Computed values

Calculations on AlZr4S8 (R-3m) with r²SCAN yield a unit-cell volume (hexagonal axes) of 820.6 Å³ and a number of formula units Z of 3.